Formula  Space group  Method  Result
orthorhombic MnFe6Sn  Cmmm  r2SCAN  unit cell volume (64 atoms) 855.7 Å³
tetragonal Ca2MgPt4Zn3  P-4m2  r2SCAN  conventional cell volume 187.3 Å³; number of formula units Z 1; volume per atom 18.73 Å³
La2Zn2BN3  Immm  r2SCAN  conventional cell volume (32 atoms) 542.7 Å³
trigonal InAl2P2Sb  P3m1  LDA  unit cell volume (6 atoms) 144.3 Å³